First-principles data

Q: What does DFT-r2SCAN give for Ba8Ga2Sn (space group C2/m)?
A: The Ba 5d projected DOS at the Fermi level (states/eV per Ba atom) is 0.40, the Ga 4s projected DOS at the Fermi level (states/eV per Ga atom) is 0.025, the Ga 4p projected DOS at the Fermi level (states/eV per Ga atom) is 0.34, the Sn 5s projected DOS at the Fermi level (states/eV per Sn atom) is 0.023 and the Sn 5p projected DOS at the Fermi level (states/eV per Sn atom) is 0.13.

Q: What does DFT-r2SCAN give for Mg3NiIn (space group Pmma)?
A: The Ni 3d projected DOS at the Fermi level (states/eV per Ni atom) is 0.38, the In 5s projected DOS at the Fermi level (states/eV per In atom) is 0.092 and the In 5p projected DOS at the Fermi level (states/eV per In atom) is 0.48.

Q: What does DFT-r2SCAN give for Ca2Cu3Al5 (space group Ibam)?
A: The Ca 3d projected DOS at the Fermi level (states/eV per Ca atom) is 0.38, the Cu 3d projected DOS at the Fermi level (states/eV per Cu atom) is 0.086 and the Al 3p projected DOS at the Fermi level (states/eV per Al atom) is 0.41.

Task: estimate the DFT-r2SCAN result for ε-NiIn (space group P6/mmm).
Answer: Ni 3d projected DOS at the Fermi level (states/eV per Ni atom) 0.48, In 5s projected DOS at the Fermi level (states/eV per In atom) 0.030 and In 5p projected DOS at the Fermi level (states/eV per In atom) 0.30